{"compound": "rhombohedral lead zirconium hafnium oxide (Pb2ZrHfO6)", "space_group": "R3m", "method": "MACE-MPA-0 (machine-learned potential)", "conventional cell volume (hexagonal axes) [Å³]": 449.8, "number of formula units Z": 3, "volume per atom [Å³]": 14.99}
{"compound": "orthorhombic Ca-Pd-Cu-Ag compound Ca8Pd6CuAg", "space_group": "Fmm2", "method": "CHGNet 0.3.0 (machine-learned potential)", "cell volume [Å³]": 1538, "number of atoms in the cell": 64}
{"compound": "rhombohedral rubidium bismuth neptunium sulfide (Rb4BiNp3S8)", "space_group": "R-3m", "method": "r2SCAN+rVV10", "cell volume V (hexagonal axes, 48 atoms) [Å³]": 1372}
{"compound": "triclinic Pb2Hg4Se3S3", "space_group": "P1", "method": "PET-OMAD-S (machine-learned potential)", "unit cell volume (12 atoms) [Å³]": 347.6}
{"compound": "monoclinic C8H10Se4", "space_group": "P2_1", "method": "MACE-MPA-0+D3(BJ) (machine-learned potential)", "unit cell volume [Å³]": 592.3, "number of atoms in the cell": 44}
{"compound": "cubic gallium molybdenum sulfide (GaMo4S8)", "space_group": "F-43m", "method": "vdW-DF3-opt2", "volume of the conventional unit cell (52 atoms) [Å³]": 922.5}
{"compound": "tetragonal Na2Zn2AsP", "space_group": "P-4m2", "method": "GGA-PBEsol", "unit cell volume [Å³]": 116.0, "number of formula units Z": 1}
{"compound": "monticellite (CaMgSiO4)", "space_group": "Pnma", "method": "SCAN", "cell volume [Å³]": 336.6, "number of formula units Z": 4}